Calculations on infinite-layer CaCoO₂ (space group P4/mmm) with PBE yield a unit-cell volume of 47.17 Å³, a number of atoms in the cell of 4 and a volume per atom of 11.79 Å³.
Calculations on FeAu7 (space group Fm-3m) with PBEsol yield a unit-cell volume of 538.5 Å³ and a number of formula units Z of 4.
Calculations on BaLi₂O₂ (space group I4₁/amd) with rigid-ion Morse (force field) yield a unit-cell volume of 325.3 Å³, a number of atoms in the cell of 20 and a volume per atom of 16.26 Å³.
Calculations on Na₃SbO₄ (space group I-43m) with MACE-MPA-0 (machine-learned potential) yield a unit-cell volume of 235.4 Å³, a number of formula units Z of 2 and a volume per atom of 14.72 Å³.
Calculations on Si2N2O (space group Cmc21) with PET-MAD-S 1.6 (machine-learned potential) yield a unit-cell volume of 238.0 Å³ and a number of atoms in the cell of 20.
With r2SCAN+rVV10, we obtain for Ti3As2S6 (space group R-3m) a unit-cell volume (hexagonal axes) of 1327 Å³ and a number of formula units Z of 6.
With PBEsol, we obtain for Na₃Fe₃GeO₈ (space group P2/m) a unit-cell volume (15 atoms) of 161.6 Å³.
Calculations on Zr₃Ir₂Cu (space group Cmmm) with r2SCAN yield a unit-cell volume of 211.7 Å³ and a number of atoms in the cell of 12.
With r2SCAN+D3(BJ), we obtain for HfV₃S₅Te₃ (space group P3m1) a unit-cell volume (Z = 1) of 253.5 Å³ and a volume per atom of 21.13 Å³.
With r2SCAN, we obtain for Ba₂FeH₆ (space group Fm-3m) a unit-cell volume of 483.5 Å³ and a number of atoms in the cell of 36.
With PBEsol, we obtain for Cu₂ZrP₂ (space group P-3m1) a unit-cell volume of 75.03 Å³, a number of formula units Z of 1 and a volume per atom of 15.01 Å³.
With PBEsol, we obtain for Be₂Sn₂P₃Bi (space group C2) a unit-cell volume of 348.0 Å³, a number of formula units Z of 2 and a volume per atom of 21.75 Å³.
With mBEEF, we obtain for HfPtGe₂ (space group P4/nmm) a unit-cell volume of 130.8 Å³ and a number of formula units Z of 2.
With r2SCAN+rVV10, we obtain for NaTlHg₂Cl₈ (space group P-1) a unit-cell volume of 319.9 Å³ and a number of atoms in the cell of 12.
Calculations on CaTiV₂O₈ (space group P2₁/m) with r2SCAN yield a unit-cell volume of 305.8 Å³ and a number of formula units Z of 2.
With r2SCAN, we obtain for Rh₃Te₈ (space group R-3) a unit-cell volume (hexagonal axes, 33 atoms) of 826.0 Å³.
With r2SCAN, we obtain for MgPt₂Zn₂ (space group C2/m) a unit-cell volume of 148.3 Å³ and a number of formula units Z of 2.
With r2SCAN, we obtain for LiMn₂N₃ (space group P3₁12) a unit-cell volume (18 atoms) of 149.4 Å³ and a volume per atom of 8.300 Å³.
Calculations on Ir₂Pd₂CoNi₃Si₄ (space group Fmm2) with r2SCAN+rVV10 yield a unit-cell volume (48 atoms) of 587.0 Å³.
Calculations on Sn₅Pb₄Si (space group Cm) with SevenNet-0 (machine-learned potential) yield a unit-cell volume (20 atoms) of 754.1 Å³.
Calculations on K2H2SSe (space group Pm) with optB88-vdW yield a unit-cell volume of 143.1 Å³ and a number of formula units Z of 1.
With LDA, we obtain for PbH₂ (space group P4₂/mnm) a unit-cell volume of 84.29 Å³, a number of atoms in the cell of 6 and a volume per atom of 14.05 Å³.
With MACE-MPA-0 (machine-learned potential), we obtain for Mn₆Fe₃Co₂Ni (space group Cm) a unit-cell volume (24 atoms) of 255.4 Å³.
Calculations on FeCoAl2 (space group Fm-3m) with r2SCAN yield a unit-cell volume of 181.8 Å³, a number of atoms in the cell of 16 and a volume per atom of 11.36 Å³.
With LDA, we obtain for SrCd2As2 (space group P-3m1) a unit-cell volume of 121.1 Å³ and a number of atoms in the cell of 5.
Calculations on KVTe2 (space group Cmcm) with r2SCAN yield a unit-cell volume of 474.7 Å³ and a number of atoms in the cell of 16.
Calculations on In₂Ga₂AlP₅ (space group R3m) with PET-OMat-S (machine-learned potential) yield a unit-cell volume (hexagonal axes) of 691.2 Å³ and a number of formula units Z of 3.
With r2SCAN+rVV10, we obtain for Mg3CdSn2Se6 (space group P4mm) a unit-cell volume of 332.4 Å³, a number of formula units Z of 1 and a volume per atom of 27.70 Å³.
With r2SCAN+rVV10, we obtain for Cs2HgPdCl6 (space group Fm-3m) a unit-cell volume (Z = 4) of 1084 Å³.
With HSE06, we obtain for Mg4SSe3 (space group Pmmm) a unit-cell volume of 157.5 Å³ and a number of formula units Z of 1.
Calculations on chalcopyrite CuGaTe2 (space group I-42d) with PET-OMAD-S (machine-learned potential) yield a unit-cell volume (16 atoms) of 430.8 Å³.
Calculations on PaTaVO₆ (space group P-31c) with r2SCAN+U yield a unit-cell volume (Z = 2) of 231.1 Å³ and a volume per atom of 12.84 Å³.